First-principles data

GW (G0W0@r2SCAN) predicts that pyrochlore Pt₂In₂O₇ has a calculated minimum direct band gap of 3.63 eV, a QP renormalization factor Z_VBM of 0.76, a quasiparticle renormalization factor Z at the CBM of 0.81, a calculated E_g^SOC of 3.42 eV and a calculated minimum vertical band gap in the presence of SOC of 3.42 eV.

r2SCAN gives ScCuGe (F4̄3m, No. 216) a modulus of rigidity of 64 GPa and an elastic modulus of 161 GPa.